First-principles data

At the r2SCAN level, Hf3RhCu2Al3 (P-62m) shows an E_above_hull of 0.0 meV atom⁻¹, an atomization energy per atom of 5.41 eV atom⁻¹, a D(EF) of 0.58 per eV per atom, an unrenormalized Sommerfeld coefficient γ0 of 12.24 mJ/(mol K²), a crystallographic density Dx of 9.55 g/cm³ and a formation energy per atom including spin-orbit coupling of -0.618 eV atom⁻¹. At the r2SCAN level, Ba2Sn6Bi (P-3m1) shows an E_above_hull of 84 meV atom⁻¹, an atomization energy per atom of 3.28 eV atom⁻¹, a D(EF) of 0.48 per eV per atom, an unrenormalized Sommerfeld coefficient γ0 of 10.26 mJ/(mol K²), a crystallographic density Dx of 6.82 g/cm³ and a formation energy per atom including spin-orbit coupling of -0.395 eV atom⁻¹. At the r2SCAN level, Y8Ni2Pd (C2/m) shows an E_above_hull of 62 meV atom⁻¹, an atomization energy per atom of 4.47 eV atom⁻¹, a D(EF) of 1.00 per eV per atom, an unrenormalized Sommerfeld coefficient γ0 of 25.9 mJ/(mol K²) and a crystallographic density Dx of 5.53 g/cm³. According to r2SCAN, Y2AgGa3 (P63/mmc) has an E_above_hull of 13 meV atom⁻¹, an atomization energy per atom of 3.93 eV atom⁻¹, a D(EF) of 0.42 per eV per atom, an unrenormalized Sommerfeld coefficient γ0 of 5.94 mJ/(mol K²) and a crystallographic density Dx of 6.60 g/cm³.